Calculated properties

compound; theory; remark; result
hexagonal CdS (11-20) with a HfO2 (001) (Pbca) overlayer; r²SCAN+rVV10; -; "ideal work of separation (W_sep) 0.824 J/m^2; shortest distance across the interface 2.26 Å; interface dipole Δ -0.0820 eV"
P63mc InN(11-20) on P-4m2 Ga2AsP(100) [zincblende (110)]; r²SCAN+rVV10; -; "ideal work of separation (W_sep) 1.30 J/m^2; shortest distance across the interface 1.77 Å; interface dipole Δ -0.43 eV"
Cmcm CaAg(010) on R-3c AlF3(0001); r²SCAN+rVV10; this method failed a lab check: work of separation; ideal work of separation (W_sep) 1.29 J/m^2
Fm-3m KH(100) on Fm-3m MgSe(100); r²SCAN+rVV10; -; "ideal work of separation (W_sep) 0.507 J/m^2; shortest distance across the interface 2.62 Å; interface dipole Δ -3.13 eV"
orthorhombic BaI2 (001) with an orthorhombic Ni2Si (101) overlayer; r²SCAN+rVV10; this method failed a lab check: work of separation; ideal work of separation (W_sep) 0.832 J/m^2
monoclinic TaON (100) with a cubic ZnS (110) overlayer; r²SCAN+rVV10; -; "ideal work of separation (W_sep) 0.341 J/m^2; shortest distance across the interface 2.09 Å; interface dipole Δ 0.372 eV"
rhombohedral MgTiO3 (0001) with a hexagonal Co (0001) overlayer; r²SCAN+rVV10; this method failed a lab check: work of separation; ideal work of separation (W_sep) 0.837 J/m^2
CrSi2-type TaGe2 (10-10) with a face-centered cubic Pt (111) overlayer, lattice match 4; r²SCAN+rVV10; -; "ideal work of separation (W_sep) 3.98 J/m^2; shortest distance across the interface 2.41 Å; work function difference (Pt minus TaGe2) 1.85 eV"